{"compound": "wolframite-type indium vanadate", "system": "-3% equibiaxial strain in (001)", "method": "DD-RSH-CAM", "calculated minimum vertical band gap [eV]": 3.941}
{"compound": "trigonal Sr6ZnBi2", "space_group": "P31m", "system": "neutral missing strontium atom (4-fold site), pure-element reservoirs, 27-atom supercell", "method": "PET-OMat-S (machine-learned potential)", "energy of formation [eV]": 0.83}
{"compound": "VFe6Al", "space_group": "P4/mmm", "method": "r²SCAN", "imaginary part of the interband dielectric function at 0.5 eV": 46, "imaginary part of the interband dielectric function at 0.75 eV": 52, "imaginary part of the interband dielectric function at 1 eV": 53, "imaginary part of the interband dielectric function at 1.25 eV": 36, "imaginary part of the interband dielectric function at 1.5 eV": 26, "imaginary part of the interband dielectric function at 2 eV": 21}
{"compound": "monoclinic Ca2Sb2O2Se3", "space_group": "C2/m", "method": "r²SCAN", "minimum Sb–O interatomic distance [Å]": 1.98, "minimum Ca–O interatomic distance [Å]": 2.33, "minimum Sb–Se interatomic distance [Å]": 2.80}
{"compound": "PuTa4O12", "space_group": "I4/mmm", "method": "HSE", "calculated min. direct gap [eV]": 2.93}
{"compound": "tetragonal Y5AlTe4", "space_group": "I4/m", "method": "r2SCAN+rVV10", "dip position in the reflection spectrum [nm]": 410, "reflectance at the dip minimum [%]": 26}
{"compound": "tetragonal Zr3Pt4Sb4", "space_group": "I-42m", "method": "r2SCAN+SOC", "remark": "The undoped crystal's own electrons and holes change the coefficient by 10 μV/K or more up to 10¹⁸ per cm³ at 900 K, and the second set's often at heavier doping and lower temperature too. Those values hang on the gap, and on giving electrons and holes the same relaxation time. HSE06 gives these bands a gap of 1.31 eV", "intrinsic σ/τ at 600 K [×10¹⁸ per Ω m s]": 0.00014, "intrinsic σ/τ at 900 K [×10¹⁸ per Ω m s]": 0.010}
{"compound": "orthorhombic Cu3NbSe2S2", "space_group": "Cmm2", "system": "magnesium at the copper position, Wyckoff 4c, x = 0.25, y = 0.25, z = 0.48, in the chemical potential limit that most favors the defect", "method": "r2SCAN with HSE06 band edges", "remark": "further charges may be stable", "energy of formation for net charge +1 with the electron chemical potential at the VBM [eV]": 0.54, "energy of formation for net charge 0 with the electron chemical potential at the VBM [eV]": 2.15, "energy of formation for net charge -1 with the electron chemical potential at the VBM [eV]": 4.83}
{"compound": "tetragonal La2ScPt4Al3", "space_group": "P-4m2", "method": "r²SCAN", "average volume per atom [Å³/atom]": 20.3}
{"compound": "tetragonal YMgPd2", "space_group": "P4/mmm", "method": "r²SCAN", "mean net atomic charge of Y from Bader analysis [e]": 1.64, "mean net atomic charge of Mg from Bader analysis [e]": 1.56, "mean net atomic charge of Pd from Bader analysis [e]": -1.60}
{"compound": "tetragonal La5Mg4Ag", "space_group": "P4/mmm", "method": "r²SCAN", "log-log slope of magnetic moment versus volume": 3.61, "bulk modulus [GPa]": 37.2}
{"compound": "Ga3AlN4", "space_group": "Pm", "method": "HSE", "electron complexity factor (HSE06)": 1, "minimum eigenvalue of the electron effective mass tensor at the HSE06 level [m0]": 0.23, "HSE06 conduction-band effective mass in the heavy-mass direction [m0]": 0.25, "smallest HSE06 direct gap between the first and second conduction bands near the band edge [eV]": 2.34, "assured Nv*K* for electrons (HSE06)": 1, "assured electron density-of-states effective mass (HSE06) [m0]": 0.24}
{"compound": "rhombohedral Be3MgSeTe3", "space_group": "R3m", "system": "ε_[0001] = -1.6%, uniaxial", "method": "HSE", "cell parameter a [Å]": 4.027, "unit-cell parameter c [Å]": 39.73, "ρ [g/cm³]": 4.581, "mean NN distance [Å]": 2.390, "minimum first-shell distance around Mg [Å]": 2.657, "longest Mg bond length in the first coordination shell [Å]": 2.753}
{"compound": "orthorhombic ScVIr2Sb2", "space_group": "Pmn21", "method": "r²SCAN", "VB1–VB2 splitting [eV]": 0.22}
{"compound": "K2Po", "space_group": "Fm-3m", "method": "r2SCAN+rVV10", "3p-projected electron count per K site in the occupied bands": 6.0, "DOS-weighted average of E − E_VBM over occupied K 3p states [eV]": -13.60, "6p-projected electron count per Po site in the occupied bands": 5.3, "DOS-weighted average of E − E_VBM over occupied Po 6p states [eV]": -0.23}
{"compound": "triclinic C9H7BrO2", "space_group": "P1", "method": "r2SCAN+rVV10", "me* (7° from [100]) [m0]": 2.1, "conduction-band effective mass at 6° to the b direction [m0]": 3.3}
{"compound": "forsterite (magnesium orthosilicate)", "method": "r2SCAN with HSE06 band edges", "remark": "only lower bounds", "p-type pinning level above the valence band edge [eV]": 0.77, "n-type pinning energy below the conduction band minimum [eV]": 0.63}
{"compound": "tetragonal Ti2Ir6B", "space_group": "P4/mmm", "system": "iron at the iridium position (13-fold site), sublattice concentration 1/24", "method": "r²SCAN", "ΔE_sub [eV]": 0.79}
{"compound": "monoclinic YSc2Hf3CN5", "space_group": "Cm", "method": "PET-OMAD-S (machine-learned potential)", "polycrystalline shear wave velocity [km s⁻¹]": 4.180, "Debye temperature from elastic constants [K]": 601.9}
{"compound": "Pb0.5Ca0.5SnO3/Sr0.5Ba0.5TiO3, pseudomorphic on SrTiO3(001)", "method": "a dielectric-dependent hybrid+SOC", "VBO (Pb0.5Ca0.5SnO3 − Sr0.5Ba0.5TiO3) [eV]": 0.530, "calculated Eg(Ca0.5Pb0.5SnO3) [eV]": 3.514, "calculated Eg(Ba0.5Sr0.5TiO3) [eV]": 3.300}
{"compound": "C", "space_group": "Fd-3m", "system": "S on C's site next to interstitial C", "method": "HSE", "remark": "the host may rearrange around S_C–C_i(0)", "transition level ε(0/+1) measured from the VBM [eV]": 0.89, "transition level ε(0/+1) measured down from the CBM [eV]": 4.41}
{"compound": "orthorhombic potassium metatitanate", "space_group": "Cmcm", "system": "missing oxygen atom, 8e Wyckoff site, (x, y, z) = (0.37, 0, 0)", "method": "r2SCAN with HSE06 band edges", "remark": "further charges may be stable", "zero-phonon line energy E_ZPL for capture of a hole by the defect with charge +1 [eV]": 2.82, "structural relaxation energy after a defect of charge +1 captures a hole [eV]": 1.34, "average vibrational quantum for hole capture by a center of charge +1 [meV]": 53, "lower limit on the Huang–Rhys factor for hole capture by a center of charge +1": 25.1, "classical barrier height Eb for nonradiative h⁺ capture at q = +1 [eV]": 0.41, "emission peak energy for radiative hole capture in charge state +1 [eV]": 1.48}
{"compound": "ScZrTaO6", "space_group": "P42nm", "system": "holes", "method": "HSE06+SOC", "maximum power factor divided by relaxation time at 300 K [×10¹⁰ W/(m K² s)]": 5.7, "maximum power factor divided by relaxation time at 600 K [×10¹⁰ W/(m K² s)]": 15, "maximum power factor divided by relaxation time at 900 K [×10¹⁰ W/(m K² s)]": 25}
{"compound": "monoclinic LiCa2RuO6", "space_group": "P21/c", "method": "r²SCAN", "magnetisation μ0M [T]": 0.10, "spin polarisation P(EF) [%]": 100}
{"compound": "orthorhombic Mn2SiSe4", "space_group": "Pnma", "method": "r²SCAN", "specific heat capacity at constant volume cV (T = 298 K) [kJ/(kg K)]": 0.358}
{"compound": "hexagonal boron nitride", "system": "beryllium at the boron position adjacent to aluminum at the boron position", "method": "r²SCAN", "transition level ε(0/+1) measured from the VBM [eV]": -0.12, "transition level ε(−1/0) measured from the VBM [eV]": 0.91}
{"compound": "monoclinic ZnCd2C3N6", "space_group": "C2/m", "system": "+2% equibiaxial strain in (010)", "method": "r²SCAN", "remark": "without LO-TO splitting", "highest phonon wavenumber at q = 0 (without LO–TO splitting) [cm^-1]": 2027}
{"compound": "orthorhombic HMnOI", "space_group": "Pmc21", "system": "-2% equibiaxial strain in (010)", "method": "r²SCAN", "magnetic moment per atom [μ_B/atom]": 0.00}
{"compound": "Cu2Au3Zn", "space_group": "Cmmm", "method": "r²SCAN", "reflectance at a wavelength of 450 nm [%]": 49, "reflectance at a wavelength of 550 nm [%]": 72, "reflectance at a wavelength of 633 nm [%]": 89, "reflectance at a wavelength of 650 nm [%]": 91}
{"compound": "monoclinic Co2PdNi6", "space_group": "C2/m", "method": "EAM (force field)", "bulk modulus [GPa]": 174}
{"compound": "tetragonal NaGdSi2N4", "space_group": "I-4", "method": "an estimate of Ce³⁺'s light (r2SCAN+U ΔSCF and a learned potential's force constants, scaled to measurement)", "estimated Eem (Ce³⁺, 5d→4f) [eV]": 2.82}
{"compound": "orthorhombic Cs2CdSn3Se8", "space_group": "P212121", "system": "missing tin atom, Wyck. 4a, frac. coords. 0.24 0.44 0.32", "method": "r2SCAN+rVV10 with HSE06 band edges", "remark": "further charges may be stable", "unpaired-spin count for q = +2": 0.00, "unpaired-spin count for q = +1": 1, "unpaired-spin count for q = 0": 0.00, "unpaired-spin count for q = -1": 1, "unpaired-spin count for q = -2": 0.00}